Simulation summary

| Crystal | System | Functional | Seebeck coefficient at 300 K (doping 1e+18 per cm³) [μV/K] | Seebeck coefficient at 300 K (doping 1e+19 per cm³) [μV/K] | Seebeck coefficient at 300 K (doping 1e+20 per cm³) [μV/K] | Seebeck coefficient at 300 K (doping 1e+21 per cm³) [μV/K] |
|---|---|---|---|---|---|---|
| stannite Ag2CdSnSe4 | holes | HSE06 + spin-orbit coupling | 435 | 260 | 135 | 55 |